First-principles data

formula  symmetry  case  functional  work function [eV]  measured
(10-10) intermetallic MgGa2 surface  P6_3/mmc  terminated by a half-occupied layer of Mg, with Ga beneath  r²SCAN  3.90  -
hafnium aluminum nitride Hf5Al3N  P6_3/mcm  (10-11)-oriented surface, Hf-terminated, with N beneath  r²SCAN  3.40  -
Ca5Si3  I4/mcm  (001) surface, ending in Si over 2 Ca  r²SCAN  4.46  -
(101) intermetallic Ti2VIr3 surface  P4/mmm  11.0 Å thin film  r²SCAN  3.74  -
strontium ruthenium oxide SrRuO3  I4/mcm  (101)-oriented surface, SrO-terminated, with O beneath  r²SCAN  2.77  SrRuO3 (Pnma): work function = 4.95 eV
strontium platinum zinc germanide SrPt2ZnGe  I-4m2  (100)-oriented surface, 10.8 Å thin film  HISS  3.87  -
(0001) D019 Ti3Al surface  -  -  r²SCAN  4.32  -
Zr3Se  P42/n  (001) surface, ending in Zr (out of ZrSe) over Se (out of ZrSe) and Zr  r²SCAN  3.55  -
(100) fluorite-type AuGa2 surface  -  -  r²SCAN  4.62  -
(001) intermetallic HfAu4In surface  C2/m  terminated by a half-occupied layer of In, with Au beneath  r²SCAN  4.44  -
hafnium nitride Hf2N  Pnnm  (010)-oriented surface, Hf-terminated, with N beneath  r²SCAN  3.75  -
LaRu2P2  I4/mmm  (001) surface, ending in P over 2 Ru  r²SCAN  5.01  -